crystal & space group & functional & shear modulus [GPa] & Young's modulus [GPa] & Poisson ratio & density [g/cm³] & hydrostatic bulk modulus [GPa] & universal anisotropy index \\
\hline
Ti3MoIn2 & Cmmm & r²SCAN & 58.8 & 153 & 0.30 & 7.30 & 127 & 1.4 \\
Au3TaTe4 & P-43m & r2SCAN+rVV10 & 17.7 & 44.9 & 0.27 & 8.88 & 32.4 & 0.00 \\
BiSbS3 & Pnma & r2SCAN+rVV10 & 9.1 & 24.7 & 0.36 & 5.33 & 27.6 & 6.9 \\
strontium nickel rhodium germanide Sr$_2$Ni$_3$RhGe$_4$ & P-4m2 & r²SCAN & 48.3 & 124 & 0.29 & 7.05 & 96.6 & 0.59 \\